DFT results

formula & space group & theory & result \\
\hline
Y3Mg7 & C2/m & r2SCAN & resistivity times mean free path along worst axis 29.5 ×10⁻¹⁶ Ω m² \\
CaRhSi$_4$ & C2/m & r2SCAN & resistivity times mean free path along worst axis 37.8 ×10⁻¹⁶ Ω m² \\
V4P3 & C2/m & r2SCAN & resistivity times mean free path along worst axis 33.3 ×10⁻¹⁶ Ω m² \\
Hf4GaAlC2 & P-6m2 & r2SCAN & resistivity times mean free path along worst axis 59.2 ×10⁻¹⁶ Ω m² \\
Ag3GeSe2S2 & C2 & r2SCAN & resistivity times mean free path along worst axis 28.9 ×10⁻¹⁶ Ω m² \\
Y$_3$Pt$_2$Al$_9$ & Immm & r2SCAN & resistivity times mean free path along worst axis 36.4 ×10⁻¹⁶ Ω m² \\
Hf$_3$CuZn$_2$ & P4/mmm & r2SCAN & resistivity times mean free path along worst axis 16.5 ×10⁻¹⁶ Ω m²; spin polarisation of current -9 % \\
YGa$_5$Al & P4/mmm & r2SCAN & resistivity times mean free path along worst axis 13.4 ×10⁻¹⁶ Ω m² \\
YPt$_6$B$_2$ & P6/mmm & r2SCAN & resistivity times mean free path along worst axis 15.5 ×10⁻¹⁶ Ω m² \\
Y$_6$MoSb$_2$ & P-62m & r2SCAN+rVV10 & resistivity times mean free path along worst axis 40.4 ×10⁻¹⁶ Ω m²; spin polarisation of current -16 % \\
BaLaMg2Sn2 & P-3m1 & r2SCAN & resistivity times mean free path along worst axis 95.2 ×10⁻¹⁶ Ω m² \\
Sc3Co8Zn & R3m & r2SCAN & resistivity times mean free path along worst axis 19.5 ×10⁻¹⁶ Ω m²; spin polarisation of current 49 % \\